r2SCAN meta-GGA predicts that Ca4PtO6 (11-20) (#167) (Ca2O2 termination above Ca) has an empty surface states below conduction bottom of 0.12 eV and a tensile surface stress averaged over directions of 0.5 N/m. r2SCAN with HSE06 band edges predicts that Fe replacing Dy in Dy3AgGeS7 (P6_3) (in the growth that favours it most) has a formation energy with Fermi level in mid gap of 1.19 eV. HSE06 hybrid DFT predicts that Cs2BiSb (#14) has a computed least direct gap of 0.85 eV. r2SCAN meta-GGA gives Sc4Zr3O12 (P-1) (at 600 K) a lattice thermal conductivity (a) of 2.2 W/(m K), a lattice thermal conductivity (b) of 2.3 W/(m K) and a lattice thermal conductivity (c) of 2.2 W/(m K).